GaS₀.₅Se₀.₅ (P6₃/mmc, No. 194), disordered solid solution by HSE => calculated E_g (with SOC) 2.14 eV, calculated minimum direct band gap 2.31 eV, calculated E_g bowing factor -0.02 eV
CoPt6Zn5 (Immm) by r²SCAN => calculated E_g (with SOC) 0.00 eV
CuIr₃Sr₂Sb₄ (P-4m2, No. 115) by r²SCAN => calculated E_g (with SOC) 0.00 eV
Sc4SbAs2Se (P2/m) by r²SCAN => calculated E_g (with SOC) 0.00 eV
SnY₆Se₃S₂ (C2/m, No. 12) by HSE => calculated E_g (with SOC) 0.00 eV
LaRhTeO6 (P-31c), temperature: 600, carriers: electrons, doping: 19 by r2SCAN's bands with HSE06's correction to the gap (with spin-orbit coupling) => calculated E_g (with SOC) 4.11 eV
Cs2Ac2Ta3NbO14 (P4mm) by HSE => calculated E_g (with SOC) 3.07 eV
Ir₂NiO₆ (P4₂/mnm, No. 136) by r2SCAN+U => calculated E_g (with SOC) 0.00 eV
PaBa₄N₄ (C2/m, No. 12) by r2SCAN+rVV10 => calculated E_g (with SOC) 0.00 eV
Sn₃InSr₃ (C2/m, No. 12) by HSE => calculated E_g (with SOC) 0.00 eV
NbHf₂Ca₃N₆ (C2/m, No. 12) by r²SCAN => calculated E_g (with SOC) 0.00 eV
Al₃PtPd₂ (P4/mmm, No. 123) by r²SCAN => calculated E_g (with SOC) 0.00 eV
Ag2CuSnTe4 (I-42m) by r2SCAN+rVV10 => calculated E_g (with SOC) 0.00 eV
SnNiF₆ (R-3, No. 148) by GW (G₀W₀@r2SCAN) => calculated E_g (with SOC) 6.16 eV, quasiparticle weight at the valence band maximum 0.74, quasi-particle pole strength at the conduction band bottom 0.86